First-principles data

Within r2SCAN, monoclinic GaAlO3 (space group C2/m) is found to have a shear modulus G of 96 GPa and an E of 246 GPa.
hafnium titanium vanadium germanide (HfTiV2Ge2) (space group I4mm) was studied in r2SCAN, where its d ln M/d ln V equals 6.06 and its modulus of hydrostatic compression equals 139 GPa.